Compound	Space group	System	Theory	Remark	Result
orthorhombic AuRb3H4	Pmmn	-	DFT (r2SCAN)	-	E_hull 34 meV per atom; energy of cohesion 2.13 eV per atom; theoretical density 4.51 g/cm³; formation energy with SOC -0.256 eV per atom
cubic PdTi3O	Pm-3m	-	DFT (r2SCAN)	-	Ti 3d contribution to N(EF) in states per eV per Ti atom 1.09; Pd 4d contribution to N(EF) in states per eV per Pd atom 0.28; O 2p contribution to N(EF) in states per eV per O atom 0.029
orthorhombic ordered Ga0.75Al0.25P0.25As0.75	Pmm2	+3% biaxial strain in the (001) plane, other dimensions held	DFT (r2SCAN)	-	strain energy per atom 20.53 meV per atom; avg. in-plane stress (+ = tension) 4.634 GPa
stannite-type SnCoCu2S4	-	at 300 K	DFT (r2SCAN)	-	third-order force as a percentage of the second-order force for classical thermal displacements 21; percentage contribution of four-phonon processes to the scattering of heat-carrying phonons 15; percent of lattice heat conduction due to interband phonon tunneling 1
C14H6CuN7	C2221	-	r2SCAN+rVV10	-	E_hull 352 meV per atom; energy of cohesion 5.47 eV per atom; theoretical density 1.53 g/cm³
Rb2Au3Tl	Pmma	electrons	r2SCAN + SOC	The undoped crystal's own electrons and holes change the coefficient by 10 μV/K or more up to 10²⁰ per cm³ at 300 K, up to 10²⁰ at 600 K and up to 10²¹ at 900 K, and the second set's often at heavier doping and lower temperature too. Those values hang on the overlap, and on giving electrons and holes the same relaxation time. r2SCAN can close a real gap. HSE06 gives these bands no gap	Seebeck coefficient α for a doping density of 1e+18/cm³ at 600 K -6 μV K⁻¹; Seebeck coefficient α for a doping density of 1e+19/cm³ at 600 K -6 μV K⁻¹; Seebeck coefficient α for a doping density of 1e+20/cm³ at 600 K -11 μV K⁻¹; Seebeck coefficient α for a doping density of 1e+21/cm³ at 600 K -39 μV K⁻¹
Rh(001)/wolframite-structured InTaO4(−111)	-	-	r2SCAN+rVV10	-	interfacial spacing d 1.64 Å
BaEu	P4/nmm	-	DFT (r2SCAN)	-	formation energy 0.02 eV per atom
monoclinic Sb2S2Te	Cm	-	r2SCAN+D3(BJ)	-	volume per atom 26.8 Å^3/atom
cubic ordered Mg2In1.5Ga1.5	I-43d	-	DFT (r2SCAN)	-	DOS at the Fermi level 0.31 per eV per atom
rhombohedral In4ZnPd2	R-3m	-	DFT (r2SCAN)	-	R(450 nm) 74 %; R(550 nm) 70 %; R(633 nm) 77 %; R(650 nm) 78 %
NaSrBO3	P21/c	at 300 K	DFT (r2SCAN)	-	a-axis lattice thermal conductivity 1.9 W m-1 K-1; b-direction phonon thermal conductivity kph 1.7 W m-1 K-1; LTC along the c-axis 1.8 W m-1 K-1